At the HSE06+SOC level, mobile holes (h⁺) in rhombohedral BaBiO3 shows a Seebeck coefficient at 300 K (doping 1e+18 per cm³) of 658 μV/K, a Seebeck coefficient at 300 K (doping 1e+19 per cm³) of 459 μV/K, a Seebeck coefficient at 300 K (doping 1e+20 per cm³) of 260 μV/K and a Seebeck coefficient at 300 K (doping 1e+21 per cm³) of 63 μV/K.
At the GW (G0W0@HSE06) level, AuCaSbSr (space group F-43m, #216) (uniaxial [100] strain of +1.5%, laterally clamped) shows a calculated smallest direct gap of 0.724 eV.
According to r²SCAN, CrMnP (space group P-62m, #189) has a site moments (Cr) of 3.14 μB and a site moments (Mn) of -3.18 μB.
According to r²SCAN, Al3Pd4Sc (space group R-3m, #166) has a states at the Fermi level of 0.39 per eV per atom.
According to HSE, Se2SnTa (space group P-6m2, #187) (under uniaxial strain of -1.5% in the [1-100] direction) has a density of states within about 0.2 eV of the Fermi level of 0.302 states/eV per atom, a mean Fermi velocity of 5.734 10⁵ m/s, an energy relative to the unstrained cell of 2.395 meV/atom and a uniaxial stress, positive in tension of -2.200 GPa.
At the r2SCAN+U level, Ag3Cl2CrF6 (space group C2/m, #12) shows a states at the Fermi level per eV per atom of its element (Ag 4d) of 0.40, a states at the Fermi level per eV per atom of its element (Cr 3d) of 0.53, a states at the Fermi level per eV per atom of its element (Cl 3p) of 0.35 and a states at the Fermi level per eV per atom of its element (F 2p) of 0.090.
At the r2SCAN+SOC level, wurtzite-stannite Ag2HgS4Sn (remark: The undoped crystal's own electrons and holes change the coefficient by 10 μV/K or more up to 10¹⁹ per cm³ at 600 K and up to 10¹⁹ at 900 K, and the second set's often at heavier doping and lower temperature too. Those values, of which some even have their sign reversed, hang on the gap, and on giving electrons and holes the same relaxation time. r2SCAN usually makes a gap too narrow. HSE06 gives these bands a gap of 1.04 eV) shows a undoped Seebeck coefficient with scattering by density of states (300 K) of -614 μV/K, a undoped Seebeck coefficient with scattering by density of states (600 K) of -297 μV/K and a undoped Seebeck coefficient with scattering by density of states (900 K) of -192 μV/K.
According to r2SCAN+rVV10, Cl4FSb (space group I-4, #82) has a mean Bader charge (Sb) of 2.59 e, a mean Bader charge (Cl) of -0.46 e and a mean Bader charge (F) of -0.76 e.